DFT results

crystal & symmetry & system & functional & calculated G₀W₀ gap [eV] \\
\hline
chalcopyrite MgSnAs₂ & I4̄2d, tetragonal & against: GaAs & G0W0@r2SCAN & 1.49 \\